Simulation summary

Formula, Symmetry, Method, Result
Sm2OSeF2, P63/m, r²SCAN, shear elastic modulus 51.1 GPa; tensile modulus 130 GPa; Poisson's ratio ν 0.27; density 7.04 g/cm³; bulk modulus (K) 93.4 GPa; universal anisotropy 0.08
Li6MgNiCr6O14, R-3, r2SCAN+U, shear elastic modulus 96 GPa; tensile modulus 237 GPa
intermetallic Pd7Au4Cd, P-1, r²SCAN, shear elastic modulus 46 GPa; tensile modulus 126 GPa
Zr6NS8O33F9, P1, r²SCAN, shear elastic modulus 5 GPa; tensile modulus 14 GPa